Simulation summary

Y8C3OS3 in R-3m; r²SCAN; Bader partial charge averaged over Y sites: 1.74 e; Bader partial charge averaged over C sites: -2.36 e; Bader partial charge averaged over O sites: -1.54 e; Bader partial charge averaged over S sites: -1.58 e
monoclinic KDySiS4 in P2_1; r²SCAN; Bader partial charge averaged over K sites: 0.86 e; Bader partial charge averaged over Dy sites: 2.00 e; Bader partial charge averaged over Si sites: 2.72 e; Bader partial charge averaged over S sites: -1.39 e
triclinic C6H15AgF6N3P in P-1; r²SCAN+rVV10; Bader partial charge averaged over Ag sites: 0.55 e; Bader partial charge averaged over C sites: 0.18 e; Bader partial charge averaged over P sites: 3.99 e; Bader partial charge averaged over N sites: -1.09 e; Bader partial charge averaged over H sites: 0.17 e; Bader partial charge averaged over F sites: -0.83 e
monoclinic NiWO4 in P2_1/c; r²SCAN+U; Bader partial charge averaged over Ni sites: 1.40 e; Bader partial charge averaged over W sites: 3.23 e; Bader partial charge averaged over O sites: -1.16 e
orthorhombic Co2IrPt3 in Cmmm; r²SCAN; Bader partial charge averaged over Co sites: 0.62 e; Bader partial charge averaged over Ir sites: -0.01 e; Bader partial charge averaged over Pt sites: -0.41 e
hexagonal Sr2Mg12Ag7 in P-6; r²SCAN; Bader partial charge averaged over Sr sites: 1.36 e; Bader partial charge averaged over Mg sites: 1.35 e; Bader partial charge averaged over Ag sites: -2.70 e
BaPbMgBr6 in P-31c; r²SCAN+rVV10; Bader partial charge averaged over Ba sites: 1.60 e; Bader partial charge averaged over Pb sites: 1.22 e; Bader partial charge averaged over Mg sites: 1.72 e; Bader partial charge averaged over Br sites: -0.76 e
monoclinic Na2LaYS4 in P2/m; r²SCAN; Bader partial charge averaged over Na sites: 0.87 e; Bader partial charge averaged over La sites: 1.91 e; Bader partial charge averaged over Y sites: 2.04 e; Bader partial charge averaged over S sites: -1.42 e
monoclinic Ra5GeBr5 in C2/m; r²SCAN+rVV10; Bader partial charge averaged over Ra sites: 1.35 e; Bader partial charge averaged over Ge sites: -2.26 e; Bader partial charge averaged over Br sites: -0.90 e
monoclinic MnTiSe3 in C2/m; r²SCAN; Bader partial charge averaged over Mn sites: 1.20 e; Bader partial charge averaged over Ti sites: 1.74 e; Bader partial charge averaged over Se sites: -0.98 e
NaCdInCl4 in P21/m; r²SCAN+rVV10; Bader partial charge averaged over Na sites: 0.89 e; Bader partial charge averaged over Cd sites: 1.13 e; Bader partial charge averaged over In sites: 0.83 e; Bader partial charge averaged over Cl sites: -0.71 e
tetragonal Ca2Pd3GaAl4 in P-4m2; r²SCAN; Bader partial charge averaged over Ca sites: 1.41 e; Bader partial charge averaged over Pd sites: -2.40 e; Bader partial charge averaged over Ga sites: -1.13 e; Bader partial charge averaged over Al sites: 1.38 e
tetragonal La2PtZn3Ge4 in P-4m2; r²SCAN; Bader partial charge averaged over La sites: 1.54 e; Bader partial charge averaged over Pt sites: -1.14 e; Bader partial charge averaged over Zn sites: 0.06 e; Bader partial charge averaged over Ge sites: -0.53 e
triclinic Li6Pb2O7 in P-1; r²SCAN; Bader partial charge averaged over Li sites: 0.90 e; Bader partial charge averaged over Pb sites: 2.06 e; Bader partial charge averaged over O sites: -1.36 e
monoclinic BaSeO3 in P2_1/m; r²SCAN; Bader partial charge averaged over Ba sites: 1.67 e; Bader partial charge averaged over Se sites: 1.98 e; Bader partial charge averaged over O sites: -1.22 e
tetragonal Y6AgIn in I4/mmm; r²SCAN; Bader partial charge averaged over Ag sites: -1.57 e; Bader partial charge averaged over In sites: -1.94 e
Ba2Zn6In in P-3m1; r²SCAN; Bader partial charge averaged over Ba sites: 1.13 e; Bader partial charge averaged over Zn sites: -0.28 e; Bader partial charge averaged over In sites: -0.57 e
tetragonal Ca2Pd3Al4Si in P-4m2; r²SCAN; Bader partial charge averaged over Ca sites: 1.40 e; Bader partial charge averaged over Pd sites: -2.39 e; Bader partial charge averaged over Al sites: 1.48 e; Bader partial charge averaged over Si sites: -1.54 e
orthorhombic Y3ScIn in Cmcm; r²SCAN; Bader partial charge averaged over Y sites: 0.77 e; Bader partial charge averaged over Sc sites: 0.13 e; Bader partial charge averaged over In sites: -2.23 e
cubic CoInSb in F-43m; r²SCAN; Bader partial charge averaged over Co sites: -0.34 e; Bader partial charge averaged over In sites: 0.51 e; Bader partial charge averaged over Sb sites: -0.17 e
monoclinic ordered Ba2AsI0.5Cl0.5 in P2/m; r²SCAN+rVV10; Bader partial charge averaged over Ba sites: 1.36 e; Bader partial charge averaged over As sites: -1.87 e; Bader partial charge averaged over I sites: -0.82 e; Bader partial charge averaged over Cl sites: -0.89 e
orthorhombic B6H10 in Cmc2_1; r²SCAN+rVV10; Bader partial charge averaged over B sites: 1.03 e; Bader partial charge averaged over H sites: -0.62 e
AgSnSeF in P4/nmm; r²SCAN; Bader partial charge averaged over Ag sites: 0.26 e; Bader partial charge averaged over Sn sites: 1.36 e; Bader partial charge averaged over Se sites: -0.80 e; Bader partial charge averaged over F sites: -0.83 e
rhombohedral CsGdO2 in R-3m; r²SCAN; Bader partial charge averaged over Cs sites: 0.79 e; Bader partial charge averaged over Gd sites: 2.09 e; Bader partial charge averaged over O sites: -1.44 e